DFT results

With r²SCAN, we obtain for hexagonal N1 Pd1 V2 in P6<sub>3</sub>/mmc a volume of the conventional unit cell (8 atoms) of 92.24 Å³ and a volume per atom of 11.53 Å³.